formula, symmetry, theory, result
MgSO4, "P21/c, monoclinic", r2SCAN, volume of the conventional unit cell (Z = 4) 279.6 Å³
YTaIr2Sb2, "Pmn21, orthorhombic", r2SCAN, unit-cell volume (12 atoms) 258.1 Å³
La2Rh4Zn5In, Cmmm, PET-OMat-S (machine-learned potential), unit cell volume (Z = 2) 445.6 Å³
half-Heusler TiCoSb, -, vdW-DF2, unit cell volume (Z = 4) 219.6 Å³
Tl2Zn5Te6, "P-4m2, tetragonal", r2SCAN+rVV10, cell volume V 381.7 Å³; number of atoms in the cell 13
In4NSb3, "R3m, rhombohedral", PBEsol, conventional cell volume (hexagonal axes) 707.3 Å³; number of formula units Z 3
Rb4SeTe, R-3m, PBEsol, cell volume (hexagonal axes) 825.1 Å³; number of atoms in the cell 18; volume per atom 45.84 Å³
ScLuO3, "R-3c, rhombohedral", MACE-MPA-0 (machine-learned potential), unit cell volume (hexagonal axes) 405.1 Å³; number of atoms in the cell 30